DFT results

formula & space group & system & method & net magnetization [μB/atom] \\
\hline
SrLaCrTcO₆ & #4 & - & HSE & 0.00 \\
YGa & #63 & - & PBE+D3 & 0.00 \\
Tl₅US₅ & #12 & - & r2SCAN+rVV10 & 0.00 \\
Pb₂Fe₂OS₂F₂ & #139 & -2% equibiaxial strain in (001) & HSE & 0.89 \\